DFT results

With r2SCAN+rVV10, we obtain for Br2CaPbSe2Tl2 (R3m, #160) (strained +3.6% in shear between [0001] and [11-20]) a theoretical band gap of 1.4 eV.
Measurements on F2OSn (cubic) find a density of 4.77 g/cm³. With r2SCAN meta-GGA, we obtain for F2OSn (P21, #4) a hull distance of 111 meV/atom, an atomisation energy per atom of 4.19 eV atom⁻¹, a crystal density of 5.72 g/cm3 and an energy of formation including the spin-orbit interaction of -2.223 eV atom⁻¹.
With r2SCAN with HSE06 band edges, we obtain for Cu vacancy in Cu2HgSnS4 (I-42m) a (0/-1) charge transition level above the VBM of 0.03 eV and a (0/-1) charge transition level below the CBM of 0.66 eV.
Calculations on BL CdC4N2H4Cl2 with r2SCAN+rVV10 yield an energy per unit area required to separate the layers of 0.321 J m⁻², a shear stiffness Ks of 16.7 GPa/nm and an interlayer gap d_gap (nucleus to nucleus) of 1.965 angstrom.